Simulation summary

We ran r2SCAN meta-GGA on GaNi$_4$Y (Cmmm) and found that its volume of the unit cell is 165.3 Å³ and its number of atoms in the cell is 12. We ran PET-OMAD-S (machine-learned potential) on MoNbN (P4/nmm) and found that its unit cell volume (Z = 2) is 73.12 Å³. We ran DFT (PBEsol) on InSn$_2$Ni$_3$ (Cmcm) and found that its conventional cell volume (24 atoms) is 404.0 Å³ and its volume per atom is 16.83 Å³. When CaTe$_2$O$_5$ (P2$_1$/c) is calculated with DFT (PBEsol), the unit cell volume (Z = 4) is 535.7 Å³ and the volume per atom is 16.74 Å³. When AlNiCo$_2$NbTi (C2/m) is calculated with SevenNet-l3i5 (machine-learned potential), the volume of the unit cell (24 atoms) is 315.2 Å³ and the volume per atom is 13.13 Å³. We ran PET-OMat-S (machine-learned potential) on Zr$_2$BaSrO$_6$ (P4/mmm) and found that its unit cell volume (10 atoms) is 148.6 Å³. We ran PET-OMAD-S (machine-learned potential) on PbGe (F-43m) and found that its volume of the unit cell (Z = 4) is 252.8 Å³. When RhIrRuW (Pmmm) is calculated with DFT (PBEsol), the cell volume (Z = 1) is 56.06 Å³. We ran r2SCAN+rVV10 on Eu$_2$La$_2$C$_2$Cl$_5$ (Immm) and found that its unit cell volume (22 atoms) is 533.7 Å³. When Mg$_2$CaBa$_3$ (P4/mmm) is calculated with PET-OMAD-S (machine-learned potential), the conventional cell volume (6 atoms) is 255.7 Å³. We ran r2SCAN meta-GGA on Rb2Pd3S4 (Fddd) and found that its volume of the conventional unit cell (Z = 8) is 1799 Å³ and its volume per atom is 24.98 Å³. When Ga$_6$N$_5$P (P-6m2) is calculated with PET-OMat-S+D3(BJ) (machine-learned potential), the cell volume V is 205.1 Å³ and the number of atoms in the cell is 12. We ran r2SCAN meta-GGA on Pd$_4$SrSi$_2$ (P4$_2$/mnm) and found that its unit cell volume (14 atoms) is 237.6 Å³. When MoO$_5$P (P4/n) is calculated with r2SCAN+U, the conventional cell volume is 164.4 Å³ and the number of formula units Z is 2. When NaHgAs (P4/nmm) is calculated with r2SCAN meta-GGA, the volume of the conventional unit cell (6 atoms) is 143.6 Å³. We ran r2SCAN+rVV10 on rock-salt SrO (Fm-3m) and found that its unit cell volume (Z = 4) is 135.8 Å³. We ran DFT (PBEsol) on TiZrSi$_4$ (C2/m) and found that its unit cell volume is 363.9 Å³ and its number of formula units Z is 4. We ran r2SCAN meta-GGA on Be<sub>2</sub>ZnHgS<sub>4</sub> (P-42m) and found that its unit cell volume is 145.8 Å³ and its number of formula units Z is 1. When InTi$_2$HfB (P4/mmm) is calculated with r2SCAN+SOC, the volume of the unit cell (Z = 1) is 85.84 Å³. When CaSrBa$_2$O$_8$ (Immm) is calculated with r2SCAN meta-GGA, the conventional cell volume is 359.3 Å³ and the number of formula units Z is 2. When CaZnSn (F-43m) is calculated with HSE12, the cell volume V is 299.8 Å³ and the number of formula units Z is 4. We ran DFT-LDA on MgLaRhGe2 (I-4m2) and found that its unit cell volume (10 atoms) is 187.7 Å³. When Au2AlBSe4 (I-4) is calculated with PBEsol+D3, the volume of the conventional unit cell (Z = 2) is 329.8 Å³. When ZnDyRbTe$_3$ (Cmcm) is calculated with r2SCAN+rVV10, the volume of the unit cell (Z = 4) is 807.4 Å³ and the volume per atom is 33.64 Å³. When Nb$_6$CN$_5$ (P-3m1) is calculated with PET-OMat-S (machine-learned potential), the conventional cell volume (12 atoms) is 134.1 Å³. We ran r2SCAN+rVV10 on RhSeCl (P3m1) and found that its unit cell volume (Z = 1) is 61.95 Å³. When BiYTe$_3$ (R3m) is calculated with optB86b-vdW, the volume of the unit cell (hexagonal axes, 15 atoms) is 510.3 Å³ and the volume per atom is 34.02 Å³. We ran MACE-MPA-0 (machine-learned potential) on WSeO$_6$ (P4mm) and found that its unit cell volume (Z = 1) is 117.3 Å³. When V3RuSi8 (P4/mmm) is calculated with DFT-LDA, the unit cell volume (12 atoms) is 146.5 Å³ and the volume per atom is 12.21 Å³. We ran HSEsol+SOC on La2AlSi (Pmc21) and found that its unit cell volume is 214.7 Å³, its number of formula units Z is 2 and its volume per atom is 26.83 Å³. We ran r2SCAN meta-GGA on La2Ni3AlSi4 (P-4m2) and found that its volume of the conventional unit cell (10 atoms) is 166.6 Å³. When ZnLi$_2$Br$_4$ (I-4) is calculated with r2SCAN meta-GGA, the volume of the unit cell is 380.6 Å³ and the number of formula units Z is 2.